{"formula": "BaSi", "sg": "Cmcm", "case": "on the lattice of SrSi", "xc": "r2SCAN", "free-carrier plasma energy averaged over all directions [eV]": 1.632, "product of resistivity and electron mean free path, averaged over directions [10⁻¹⁶ Ω m²]": 104.3}
{"formula": "hexagonal ScAuGe", "sg": "P6₃mc, no. 186", "case": "+1% isotropic strain within the (0001) plane", "xc": "PBEsol", "free-carrier plasma energy averaged over all directions [eV]": 1.598, "intraband plasma frequency ωp (E ∥ ab) [eV]": 1.757, "Drude plasma energy ħω_p along the c axis [eV]": 1.220, "product of resistivity and electron mean free path, averaged over directions [10⁻¹⁶ Ω m²]": 73.14, "basal-plane resistivity scaling figure of merit (ρ0λ) [10⁻¹⁶ Ω m²]": 70.11, "c-axis resistivity–mean free path product [10⁻¹⁶ Ω m²]": 80.06}
{"formula": "fcc Ca", "case": "+2% isotropic strain within the (111) plane", "xc": "PBE+D4", "remark": "doubtful", "free-carrier plasma energy averaged over all directions [eV]": 3.994, "intraband plasma frequency ωp (E ∥ ab) [eV]": 4.129}
{"formula": "tetragonal TaTiC₂", "sg": "P4/mmm, no. 123", "case": "1/1 SL", "xc": "r2SCAN", "free-carrier plasma energy averaged over all directions [eV]": 6.425, "intraband plasma frequency ωp (E ∥ ab) [eV]": 6.403, "Drude plasma energy ħω_p along the c axis [eV]": 6.468, "product of resistivity and electron mean free path, averaged over directions [10⁻¹⁶ Ω m²]": 9.443, "basal-plane resistivity scaling figure of merit (ρ0λ) [10⁻¹⁶ Ω m²]": 9.565, "c-axis resistivity–mean free path product [10⁻¹⁶ Ω m²]": 9.207}